Computed values

When RbCu₂TaTe₄ in Pma2 (temperature: 300, bands: hse06, carriers: electrons, doping: 19) is calculated with perturbation theory (r2SCAN), the electronic permittivity, as AMSET was given it is 5.6.
When Cu₃Au₃Ta₂Te₈ in R3m (temperature: 900, bands: hse06, carriers: electrons, doping: 19) is calculated with perturbation theory (r2SCAN), the electronic permittivity, as AMSET was given it is 9.4.